Computed values

Calculations on p-type transport in PbVO<sub>3</sub>Cl (No. 62) with HSE06 + SOC yield a Seebeck coefficient S at room temperature and doping concentration 1e+18 cm⁻³ of 657 μV K⁻¹, a Seebeck coefficient S at room temperature and doping concentration 1e+19 cm⁻³ of 460 μV K⁻¹, a Seebeck coefficient S at room temperature and doping concentration 1e+20 cm⁻³ of 269 μV K⁻¹ and a Seebeck coefficient S at room temperature and doping concentration 1e+21 cm⁻³ of 111 μV K⁻¹. Calculations on p-type transport in calcium stannate (CaSnO<sub>3</sub>) (No. 74) with HSE06 + SOC yield a Seebeck coefficient S at room temperature and doping concentration 1e+18 cm⁻³ of 630 μV K⁻¹, a Seebeck coefficient S at room temperature and doping concentration 1e+19 cm⁻³ of 434 μV K⁻¹, a Seebeck coefficient S at room temperature and doping concentration 1e+20 cm⁻³ of 250 μV K⁻¹ and a Seebeck coefficient S at room temperature and doping concentration 1e+21 cm⁻³ of 143 μV K⁻¹. Calculations on p-type transport in Cd<sub>5</sub>Te<sub>4</sub>S (No. 160) with r2SCAN + SOC (remark: The undoped crystal's own electrons and holes change the coefficient by 10 μV/K or more up to 10¹⁸ per cm³ at 600 K and up to 10¹⁹ at 900 K, and the second set's often at heavier doping and lower temperature too. Those values hang on the gap, and on giving electrons and holes the same relaxation time. r2SCAN usually makes a gap too narrow. HSE06 gives these bands a gap of 0.84 eV) yield a Seebeck coefficient S at room temperature and doping concentration 1e+18 cm⁻³ of 367 μV K⁻¹, a Seebeck coefficient S at room temperature and doping concentration 1e+19 cm⁻³ of 176 μV K⁻¹ and a Seebeck coefficient S at room temperature and doping concentration 1e+20 cm⁻³ of 52 μV K⁻¹. With r2SCAN + SOC, we obtain for electron transport in Cu<sub>2</sub>HgSnSe<sub>2</sub>S<sub>2</sub> (No. 5) (remark: The undoped crystal's own electrons and holes change the coefficient by 10 μV/K or more up to 10¹⁸ per cm³ at 300 K, up to 10¹⁹ at 600 K and up to 10¹⁹ at 900 K, and the second set's often at heavier doping and lower temperature too. Those values hang on the gap, and on giving electrons and holes the same relaxation time. r2SCAN can close a real gap. HSE06 gives these bands a gap of 0.49 eV) a Seebeck coefficient S at room temperature and doping concentration 1e+18 cm⁻³ of -59 μV K⁻¹, a Seebeck coefficient S at room temperature and doping concentration 1e+19 cm⁻³ of -62 μV K⁻¹ and a Seebeck coefficient S at room temperature and doping concentration 1e+20 cm⁻³ of -46 μV K⁻¹.